{"formula": "monoclinic BiInGeO5", "sg": "C2/c", "xc": "r2SCAN meta-GGA", "energy above hull [meV/atom]": 50, "cohesive energy [eV/atom]": 4.50, "density [g/cm³]": 7.31, "formation energy with spin-orbit coupling [eV/atom]": -1.588}
{"formula": "C7H4EuO5P", "sg": "Pna21", "xc": "r2SCAN+rVV10", "effective density of valence states at 300 K [per cm³]": 4.1e+20, "distance to the next valence band of its spin [eV]": 0.00, "distance to the valence top of the other spin [eV]": 0.00}